DFT results

r2SCAN meta-GGA gives Al₅IrY in #123 a states at Fermi level with spin-orbit coupling of 0.23 per eV per atom and a cohesive energy with spin-orbit coupling of 4.75 eV/atom.

r²SCAN+rVV10 gives NiTa₂O₄Se₂ in #6 (remark: the magnetic order is undecided) a largest atomic moment of 1.29 μB, a magnetisation of 0.04 T and a size of the spin polarisation at Fermi level of 7 %.

r2SCAN meta-GGA gives Ta₃PrO₉ in #11 (remark: has imaginary modes; without LO-TO splitting) a top optical phonon of 962 cm⁻¹.

r2SCAN meta-GGA gives ZnPd₂CaSr in #44 a states at the Fermi level of 0.43 per eV per atom.

Stillinger-Weber (force field) gives HgCd₃S₃Se in #38 (remark: without LO-TO splitting) a top optical phonon of 366 cm⁻¹.

DFT (PBEsol) predicts that titanite-type CaGe2O5 in C2/c (-2% biaxial strain in the (001) plane) has a lowest optical phonon at the zone centre (negative if imaginary) of 67.49 cm⁻¹, a mean electronic relative permittivity of 3.876 and a long-wavelength refractive index (mean over directions) of 1.969.

r2SCAN meta-GGA gives BaAu4In2Ga in R-3m (remark: metallic, and in good metals electrons carry most of the heat) a bulk over shear modulus of 6.05, a longitudinal sound speed of 2.60 km/s, a transverse sound speed of 0.96 km/s, a mean sound speed of 1.09 km/s, a Debye temperature of 113 K and a minimum lattice thermal conductivity of 0.31 W/(m K).

r2SCAN meta-GGA predicts that Zr₅Si₃N in #193 has a width of the hyperbolic range of photon energy of 0.00 eV, a chroma C* of 1, a lightness L* of 75, a redness a* of 1, a yellowness b* of 0.0 and a least plasma energy over polarisations of 2.21 eV.

r²SCAN+rVV10 predicts that P63/mmc Zn(0001) on R-3m KLaTe2(10-14), fit 2 has a shortest distance across of 2.75 Å and an interface dipole of 0.636 eV.

r2SCAN meta-GGA predicts that Pd6AuIn2 in C2/m has a resistivity times mean free path along worst axis of 11.8 ×10⁻¹⁶ Ω m².

MACE-MPA-0 (machine-learned potential) predicts that Mn₂Cd₂SeTe₃ in #156 has an energy of formation of -0.36 eV per atom.

r2SCAN meta-GGA gives Zr₅Al₂N₈ in #164 a net moment of 0.00 μB per atom.

PET-MAD-S 1.6+D3(BJ) (machine-learned potential) predicts that AsH₄Br in #129 has a volume of 14.3 Å³ per atom.

r²SCAN with HSE06 band edges gives PtBi on GaN(000-1) (remark: this method failed its lab check) an electron barrier of 2.09 eV and a hole barrier of 1.07 eV.

Experiment gives V2MgO6 (C2/m) a formation enthalpy of -2202 kJ/mol (298 K). DFT (PBEsol) gives brannerite-type V₂MgO₆ an energy of formation of -2.49 eV per atom.

r2SCAN meta-GGA gives RuNi₅V₂ in #55 an electrons per atom (filled shells, V 3d) of 3.9, a band centre from the Fermi level (filled shells, V 3d) of -2.95 eV, an electrons per atom (filled shells, Ni 3d) of 8.8, a band centre from the Fermi level (filled shells, Ni 3d) of -2.48 eV, an electrons per atom (filled shells, Ru 4d) of 7.4 and a band centre from the Fermi level (filled shells, Ru 4d) of -3.45 eV.

r²SCAN+rVV10 gives Fr2SiP2 in Ibam a mean Bader charge (Fr) of 0.75 e, a mean Bader charge (Si) of 1.90 e and a mean Bader charge (P) of -1.70 e.

r2SCAN meta-GGA predicts that a Sc atom occupying a Si lattice site neighboring an interstitial F atom (Sc_{Si}–Fᵢ) in 4H-SiC in #186 has a metastable transition level above valence band (0/-1) of 1.30 eV and a metastable transition level above valence band (-1/-2) of 0.96 eV.

r2SCAN meta-GGA predicts that AlY₃S₆ in #36 (remark: signs depend on the cell's orientation) has an ions' part of the Pockels coefficient (r33) of 1.18 pm/V, an ions' part of the Pockels coefficient (r23) of -0.81 pm/V, an ions' part of the Pockels coefficient (r42) of -0.30 pm/V, an ions' part of the Pockels coefficient (r13) of -0.29 pm/V and an ions' part of the Pockels coefficient (r51) of -0.27 pm/V.

r²SCAN+rVV10 predicts that BeCd₄Se₅ in #82 (evaluated at temperature T = 300 K) has a lattice thermal conductivity within one 100 nm grain (a) of 1.8 W/(m K), a lattice thermal conductivity within one 100 nm grain (b) of 1.8 W/(m K) and a lattice thermal conductivity within one 100 nm grain (c) of 1.6 W/(m K).

DFT (PBEsol) predicts that SnGe₂SiS₈ in #81 has a density of 3.155 g/cm³, a mean distance to the nearest neighbour of 2.209 Å, a lattice constant a of 5.601 Å, a lattice constant c of 9.203 Å and a mean distance from the S site to its 2 nearest neighbours of 2.258 Å.

r²SCAN+rVV10 gives Ga₂InI₃ in #139 a field gradient Vzz (In) of 2.78 ×10²¹ V/m², a field gradient's asymmetry (In) of 0.00, a quadrupole coupling size (In) of 51.9 MHz, a highest NQR line (In) of 8.65 MHz, a field gradient Vzz (Ga) of -1.24 ×10²¹ V/m² and a field gradient's asymmetry (Ga) of 0.00.

r2SCAN meta-GGA gives Cd2Zn2SeTe3 in P3m1 (remark: without LO-TO splitting) a top optical phonon of 215 cm⁻¹.

r2SCAN meta-GGA gives Mn₃GeN in #63 an energy of formation of -0.40 eV per atom.

r²SCAN with HSE06 band edges predicts that largely disordered Au₃Al on an Al₂O₃ substrate, interfacial oxygen 4.5 nm⁻² (remark: a learned potential made the glass; doubtful) has a hole barrier of 3.082 eV.

phonons alone in r²SCAN, at 300 K predicts that Ni₂LiSi in #225 has a mean free path of electrons at 300 K in r2SCAN of 13.7 nm.

r²SCAN+U predicts that WAlCa₂O₆ in #14 has a shear modulus of 91.6 GPa, a Young's modulus of 237 GPa, a Poisson ratio of 0.29, a density of 5.85 g/cm³, a hydrostatic bulk modulus of 189 GPa and a universal anisotropy index of 0.11.

r2SCAN meta-GGA gives HfSc₂Au₂Ba₆O₁₀ in #139 a volume of 19.2 Å³ per atom.

HSE06 hybrid DFT predicts that the (103̄) facet of NdK₂P₂S₇ in #14 (terminated by KS (out of K₄S₈) over a half-occupied layer of S, PS, Nd, P, a half-occupied layer of S, K₃S₇ (out of K₄S₈) and 2 S, from the bulk band edges) (remark: 4f levels left out) has a surface electron affinity of 2.62 eV.

r²SCAN with HSE06's shift gives silicon boron aluminum oxynitride glass (B/(Si+B+Al) = 0.39, Al/(Si+B+Al) = 0.21, N/(N+O) = 0.19) (remark: a learned potential made the glass) a calculated Tauc gap of 6.106 eV and a refractive index at 633 nm of 1.592.

r2SCAN meta-GGA gives Np₂AcCs₃O₉ in #164 a nearest neighbours (Np–O) of 2.02 Å, a nearest neighbours (Ac–O) of 2.52 Å and a nearest neighbours (Cs–O) of 3.12 Å.

r²SCAN+rVV10 with HSE06 band edges gives InN(101̄0) [P6₃mc] with an AlInN₂(100) [Pmc2₁] [wurtzite (11-20)] overlayer a valence offset (film less substrate) of -0.85 eV and a conduction offset (film less substrate) of 0.98 eV.